[HLE16] CSe2 in Cmce, external pressure of 3 GPa: harmonic mean of the directional hole effective masses = 0.754 m₀
[PBEsol] beryllium copper scandium telluride Be2CuScTe4 in Ama2: harmonic mean of the directional hole effective masses = 0.862 m₀, energy relative to the I-42m ordering = 9.181 meV atom⁻¹
[MN12-L] Mg2SeTe in P4/mmm (remark: doubtful): harmonic mean of the directional hole effective masses = 0.463 m₀
[N12] C7H5NO5 in P-1, biaxially strained by +1.5% in the (001) plane, cell otherwise fixed (remark: doubtful): harmonic mean of the directional hole effective masses = 4.576 m₀
[PBEsol] zinc hafnium oxide Zn2HfO4 in C2/m: harmonic mean of the directional hole effective masses = 1.249 m₀, Voigt–Reuss–Hill shear modulus = 44.40 GPa, E_VRH = 117.0 GPa, polycrystalline Poisson's ratio ν (Hill average) = 0.318, vL (polycrystal) = 4.883 km s⁻¹
[LDA] Pb3Cd3SSe5 in P3m1: harmonic mean of the directional hole effective masses = 0.955 m₀
[HSE06+D3(BJ)] C12H14N4O6Cd in P-1 (remark: doubtful): harmonic mean of the directional hole effective masses = 2.976 m₀
[HLE17] C4Cl4S3 in P-1 (remark: doubtful): harmonic mean of the directional hole effective masses = 5.253 m₀
[PBEsol] Hf2Ni2AlAs in I-42d, -1% uniaxial strain along [001]: harmonic mean of the directional hole effective masses = 0.482 m₀, strain energy Es = 1.072 meV atom⁻¹, uniaxial stress σ (positive in tension) = -2.105 GPa
[PBEsol] scandium indium aluminum nitride Sc3In2AlN6 in P-3m1: harmonic mean of the directional hole effective masses = 0.632 m₀, Voigt–Reuss–Hill shear modulus = 117.5 GPa, E_VRH = 296.4 GPa, stiffness matrix element C11 = 396.6 GPa, stiffness matrix element C12 = 129.9 GPa
[r²SCAN+rVV10] C4HN5 in P21/c, under biaxial strain of +0.8% in the (010) plane: harmonic mean of the directional hole effective masses = 5.422 m₀
[PBEsol] barium magnesium lead sulfide BaMg2Pb3S6 in C2/m: harmonic mean of the directional hole effective masses = 0.366 m₀, Voigt–Reuss–Hill shear modulus = 27.00 GPa, E_VRH = 69.94 GPa, polycrystalline Poisson's ratio ν (Hill average) = 0.295, vL (polycrystal) = 4.012 km s⁻¹
[rVV10] magnesium cadmium iodide Mg2CdI6 in C2/m (remark: doubtful): harmonic mean of the directional hole effective masses = 0.967 m₀
[AM05] strontium gallium bismuth oxide Sr2GaBiO6 in C2/m (remark: doubtful): harmonic mean of the directional hole effective masses = 1.672 m₀
[HSE06] CsRb2InBrCl3 in Pm (remark: doubtful): harmonic mean of the directional hole effective masses = 2.477 m₀
[optB88-vdW] Al4AsSb3 in I-42m: harmonic mean of the directional hole effective masses = 0.175 m₀
[r2SCAN] SrLuCuS2Se in Cmcm: harmonic mean of the directional hole effective masses = 0.617 m₀
[PBEsol] Al3Ga5Si4O20 in P1 (remark: doubtful: the cell isn't fully relaxed): harmonic mean of the directional hole effective masses = 2.850 m₀, Voigt–Reuss–Hill shear modulus = 73.94 GPa, E_VRH = 188.3 GPa, max. Γ phonon freq. (computed cell) = 1059 cm⁻¹, ΔH_mix relative to Al2SiO5 (Pnnm) and Ga2SiO5 (Pnnm) = 3.505 meV atom⁻¹, polycrystalline Poisson's ratio ν (Hill average) = 0.274
[PBEsol] Cs3KPd2H4 in Amm2 (remark: doubtful): harmonic mean of the directional hole effective masses = 0.974 m₀
[mBEEF] lithium cadmium gallium sulfide LiCd2GaS4 in I-4: harmonic mean of the directional hole effective masses = 0.594 m₀
[r2SCAN] Pb2ScTaO6 in Pmm2 (remark: doubtful): harmonic mean of the directional hole effective masses = 0.570 m₀
[EV93] BaCaAl4Se4Te4 in C222, +1.5% uniaxial strain along [010], other dimensions held: harmonic mean of the directional hole effective masses = 0.691 m₀
[r²SCAN+rVV10] C6H12N2PdS4 in P-1, external pressure of 1.5 GPa: harmonic mean of the directional hole effective masses = 2.400 m₀
[HSE06] lutetium scandium oxide LuScO3 in R3c (remark: doubtful): harmonic mean of the directional hole effective masses = 1.288 m₀